Simulation summary

Na2GeIr2S6 in C2/m, No. 12
functional: DFT-r2SCAN
occupation n_4s per Ge atom: 1.4
band center ε_4s − E_VBM of occupied Ge states: -8.37 eV
occupation n_4p per Ge atom: 2.1
occupation n_5d per Ir atom: 7.5
band center ε_5d − E_VBM of occupied Ir states: -2.34 eV
occupation n_3p per S atom: 4.6

YMgAu2 in P4/mmm, No. 123
functional: DFT-r2SCAN
occupation n_4d per Y atom: 2.3
band center ε_4d − EF of occupied Y states: -2.75 eV
occupation n_5d per Au atom: 9.7
band center ε_5d − EF of occupied Au states: -5.02 eV

PdAu4In2 in Cmmm, No. 65
functional: DFT-r2SCAN
occupation n_4d per Pd atom: 9.4
band center ε_4d − EF of occupied Pd states: -2.79 eV
occupation n_5d per Au atom: 9.7
band center ε_5d − EF of occupied Au states: -4.78 eV
occupation n_5s per In atom: 1.3
band center ε_5s − EF of occupied In states: -5.81 eV

GaAl4 in R-3m, No. 166
functional: DFT-r2SCAN
occupation n_4s per Ga atom: 1.2
band center ε_4s − EF of occupied Ga states: -5.63 eV
occupation n_4p per Ga atom: 2.0
band center ε_4p − EF of occupied Ga states: -4.64 eV
occupation n_3p per Al atom: 2.0
band center ε_3p − EF of occupied Al states: -4.58 eV